Calculated properties

BaAgMgF6 (barium silver magnesium fluoride) (space group #12) was studied in DFT-r2SCAN, where its mh* (∥ b) equals 6.1 m_0 and its mh* along a equals 12 m_0.
NaAgZrSe3 (sodium silver zirconium selenide) (space group #11) was studied in DFT-r2SCAN, where its mh* (∥ b) equals 0.30 m_0, its effective mass of holes in a direction inclined at 13° to [101] equals 1.4 m_0 and its hole effective mass along [10−1] equals 4.2 m_0.
Within r2SCAN+U+rVV10, InCrCl4 (indium chromium chloride) (space group #15) is found to have an effective mass of holes in a direction inclined at 8° to [101] of 1.2 m_0, a mh* (∥ b) of 2.3 m_0 and an effective mass of holes in a direction inclined at 18° to [10−1] of 5.7 m_0.
K5H4Br (space group #166) was studied in r2SCAN+rVV10, where its hole effective mass in the ab plane equals 13 m_0 and its c-axis hole mass mh,c equals 5.5 m_0.
Within DFT-r2SCAN, V2S3 (space group P21/m) is found to have a mh* (∥ b) of 1.2 m_0, a valence-band hole effective mass at an angle of 25° to the reciprocal axis a* of 1.6 m_0 and a mh* (25° from c) of 4.9 m_0.
Within DFT-r2SCAN, KCoMoS3 (potassium cobalt molybdenum sulfide) (space group #11) is found to have a mh* (∥ b) of 1.3 m_0 and a hole effective mass along [101] of 1.8 m_0.
Within r2SCAN+rVV10, C17H11LaO11 (space group #2) is found to have a hole eff. mass (18° from ab-plane normal) of 6.8 m_0, a hole effective mass at 15° from the b axis of 28 m_0 and a valence-band hole effective mass at an angle of 10° to the reciprocal axis a* of 36 m_0.
Within r2SCAN+rVV10, RbGdSe2 (space group P63/mmc) is found to have a hole effective mass in the ab plane of 0.66 m_0.